compound & symmetry & system & theory & result \\
\hline
orthorhombic VRbBr5 & Imm2, No. 44 & - & r2SCAN+U+rVV10 & Rb-site V_zz -4.40 ×10²¹ V/m²; Rb-site field-gradient asymmetry parameter 0.03; absolute value of eQV_zz/h at the rubidium nucleus 14.2 MHz; highest ν_NQR(Rb) 7.10 MHz; V-site V_zz 11.0 ×10²¹ V/m²; V-site field-gradient asymmetry parameter 0.27 \\
triclinic C14H11F6N2OP & P-1, No. 2 & - & r2SCAN+rVV10 & enthalpy of formation -0.66 eV atom⁻¹ \\
orthorhombic BiSnPtIr2Hf2ScTe & Imm2, No. 44 & - & r2SCAN & elastic shear modulus 64 GPa; tensile modulus 167 GPa \\
cubic Pt2Tl2O7 & Fd-3m, No. 227 & conduction-band electrons & HSE06 + SOC & maximum power factor divided by relaxation time at 300 K 2.7 ×10¹⁰ W/(m K² s); maximum power factor divided by relaxation time at 600 K 7.2 ×10¹⁰ W/(m K² s); maximum power factor divided by relaxation time at 900 K 13 ×10¹⁰ W/(m K² s) \\